{"compound": "ZnS (110) [F-43m]/GeSb2Te4 (0001) [R-3m] junction", "method": "r2SCAN+rVV10", "work of separation [J m-2]": 0.27, "shortest nearest-neighbour distance across the interface [Å]": 3.40, "interfacial dipole [eV]": 0.29}
{"compound": "Mg3P2O8 (011) [P21/c]/HfO2 (110) [Fm-3m] junction", "method": "r2SCAN+rVV10", "work of separation [J m-2]": 1.40, "shortest nearest-neighbour distance across the interface [Å]": 1.95, "interfacial dipole [eV]": 1.82}
{"compound": "YSi2 (001) [I41/amd]/InGaP2 (001) [P-4m2] [zincblende (100)] junction", "method": "r2SCAN+rVV10", "remark": "this method failed a lab check: work of separation", "work of separation [J m-2]": 1.40}
{"compound": "RuO2 (110) [P42/mnm]/TiAl (001) [P4/mmm] junction", "method": "r2SCAN+rVV10", "work of separation [J m-2]": 6.55, "shortest nearest-neighbour distance across the interface [Å]": 1.83, "Φ(RuO2) − Φ(TiAl) [eV]": 0.78}
{"compound": "ZnTiO3 (0001) (ilmenite type)/TiN (001) interface", "method": "r2SCAN+rVV10", "remark": "this method failed a lab check: a work of adhesion's change between two substrates", "work of separation [J m-2]": 0.99, "interfacial work of adhesion (bounded above by 2γ of the metal) [J m-2]": 0.99, "θc [°]": 117}
{"compound": "P42/nmc ZrO2(101) on R-3 YI3(0001)", "method": "r2SCAN+rVV10", "work of separation [J m-2]": 0.320, "shortest nearest-neighbour distance across the interface [Å]": 3.16, "interfacial dipole [eV]": 0.466}
{"compound": "GeO2 (110) (rutile structure)/Ir (111) interface", "method": "r2SCAN+rVV10", "remark": "this method failed a lab check: a work of adhesion's change between two substrates", "work of separation [J m-2]": 1.25, "interfacial work of adhesion (bounded above by 2γ of the metal) [J m-2]": 1.25, "θc [°]": 125}
{"compound": "YCo5 (10-10) [P6/mmm]/ScGe2 (001) [Cmcm] junction", "method": "r2SCAN+rVV10", "work of separation [J m-2]": 3.50, "shortest nearest-neighbour distance across the interface [Å]": 2.35, "Φ(YCo5) − Φ(ScGe2) [eV]": 0.64}
{"compound": "Pnma Ni2Si(001) on Pnma SrCaSn(100)", "method": "r2SCAN+rVV10", "remark": "this method failed a lab check: work of separation", "work of separation [J m-2]": 1.77}
{"compound": "Cu(001) on Mo2C(111) (ζ-Fe2N structure)", "method": "r2SCAN+rVV10", "work of separation [J m-2]": 3.38, "interfacial work of adhesion (bounded above by 2γ of the metal) [J m-2]": 3.38, "θc [°]": 47.7, "interlayer distance at the interface [Å]": 1.14, "experimental value": "Cu on Mo2C: work of adhesion 2.5 J/m² (1373 K, liquid metal, nonreactive, contact angle)"}
{"compound": "Cu2MgSiSe4 (110) [Pmn21]/InPO4 (010) [Cmcm] junction", "method": "r2SCAN+rVV10", "work of separation [J m-2]": 0.61, "shortest nearest-neighbour distance across the interface [Å]": 1.94, "interfacial dipole [eV]": -1.39}
{"compound": "I41md TaAs(001) on Fm-3m TaC(100)", "method": "r2SCAN+rVV10", "work of separation [J m-2]": 1.43, "shortest nearest-neighbour distance across the interface [Å]": 2.28, "Φ(TaAs) − Φ(TaC) [eV]": 0.856}
{"compound": "Bi2O3 (010) [P21/c]/Sb2Te3 (0001) [R-3m] junction", "method": "r2SCAN+rVV10", "work of separation [J m-2]": 0.27, "shortest nearest-neighbour distance across the interface [Å]": 3.14, "interfacial dipole [eV]": -0.13}
{"compound": "InGaP2 (100) [P-4m2] [zincblende (110)]/RuAs2 (010) [Pnnm] junction", "method": "r2SCAN+rVV10", "work of separation [J m-2]": 1.68, "shortest nearest-neighbour distance across the interface [Å]": 2.43, "interfacial dipole [eV]": 0.28}
{"compound": "P6/mmm AlB2(10-11) on I-42m Cu2HgSiTe4(001), fit 2", "method": "r2SCAN+rVV10", "remark": "this method failed a lab check: work of separation", "work of separation [J m-2]": 0.882}
{"compound": "LaMg (100) [Pm-3m]/Sr3Ti2O7 (001) [I4/mmm] junction", "method": "r2SCAN+rVV10", "remark": "this method failed a lab check: work of separation", "work of separation [J m-2]": 1.80}
{"compound": "MoO2 (100) [P21/c]/Li2PdO2 (001) [Immm] junction", "method": "r2SCAN+rVV10", "remark": "this method failed a lab check: work of separation", "work of separation [J m-2]": 1.30}
{"compound": "YMg (100) [Pm-3m]/Ca2Sn (001) [Pnma] junction", "method": "r2SCAN+rVV10", "remark": "this method failed a lab check: work of separation", "work of separation [J m-2]": 1.22}
{"compound": "Pnma YAlO3(001) on F-43m GaSb(110)", "method": "r2SCAN+rVV10", "work of separation [J m-2]": 0.74, "shortest nearest-neighbour distance across the interface [Å]": 1.88, "interfacial dipole [eV]": -0.50}
{"compound": "NaCl (110) (rock salt type)/Ru (0001) interface", "method": "r2SCAN+rVV10", "remark": "this method failed a lab check: a work of adhesion's change between two substrates", "work of separation [J m-2]": 0.65, "interfacial work of adhesion (bounded above by 2γ of the metal) [J m-2]": 0.65, "θc [°]": 143}
{"compound": "Zn (0001) [P63/mmc]/HfO2 (111) [Fm-3m] junction", "method": "r2SCAN+rVV10", "remark": "this method failed a lab check: work of separation", "work of separation [J m-2]": 0.52}
{"compound": "KMgF3 (100) [Pm-3m]/AlInP2 (001) [P-4m2] [zincblende (100)] junction", "method": "r2SCAN+rVV10", "work of separation [J m-2]": 0.706, "shortest nearest-neighbour distance across the interface [Å]": 2.24, "interfacial dipole [eV]": -0.0236}
{"compound": "Pn-3m Cu2O(111) on P4/nmm BaHCl(001)", "method": "r2SCAN+rVV10", "work of separation [J m-2]": 0.734, "shortest nearest-neighbour distance across the interface [Å]": 2.17, "interfacial dipole [eV]": 0.564}
{"compound": "BN (0001) [P63/mmc]/Mg4Nb2O9 (0001) [P-3c1] junction", "method": "r2SCAN+rVV10", "work of separation [J m-2]": 0.51, "shortest nearest-neighbour distance across the interface [Å]": 2.50, "interfacial dipole [eV]": -0.50}
{"compound": "Pt2Si (100) [I4/mmm]/Ir (100) [Fm-3m] junction, lattice match 4", "method": "r2SCAN+rVV10", "work of separation [J m-2]": 4.21, "shortest nearest-neighbour distance across the interface [Å]": 2.35, "Φ(Pt2Si) − Φ(Ir) [eV]": -0.331}
{"compound": "SrTiO3 (100) [Pm-3m]/MoS2 (0001) [R3m] junction", "method": "r2SCAN+rVV10", "work of separation [J m-2]": 0.51, "shortest nearest-neighbour distance across the interface [Å]": 2.85, "interfacial dipole [eV]": 0.25}
{"compound": "AgGaSe2 (110) [I-42d]/MgGeP2 (110) [I-42d] junction", "method": "r2SCAN+rVV10", "work of separation [J m-2]": 1.40, "shortest nearest-neighbour distance across the interface [Å]": 2.31, "interfacial dipole [eV]": 0.226}
{"compound": "CuAlSe2 (110) [I-42d]/RbLaS2 (10-11) [R-3m] junction", "method": "r2SCAN+rVV10", "work of separation [J m-2]": 0.373, "shortest nearest-neighbour distance across the interface [Å]": 2.24, "interfacial dipole [eV]": 1.52}
{"compound": "TaN (10-11) [P-6m2]/CdSiAs2 (110) [I-42d] junction", "method": "r2SCAN+rVV10", "remark": "this method failed a lab check: work of separation", "work of separation [J m-2]": 2.79}
{"compound": "Pm-3m TiTc(100) on I-4 ZnAl2Te4(100)", "method": "r2SCAN+rVV10", "remark": "this method failed a lab check: work of separation", "work of separation [J m-2]": 2.51}
{"compound": "P63/mmc LiO(0001) on I4/m Ba2CaWO6(101)", "method": "r2SCAN+rVV10", "work of separation [J m-2]": 1.78, "shortest nearest-neighbour distance across the interface [Å]": 1.80, "interfacial dipole [eV]": -0.479}
{"compound": "SiC (110) [F-43m]/Ba2PbO4 (110) [I4/mmm] junction, lattice match 2", "method": "r2SCAN+rVV10", "work of separation [J m-2]": 2.33, "shortest nearest-neighbour distance across the interface [Å]": 1.39, "interfacial dipole [eV]": 1.02}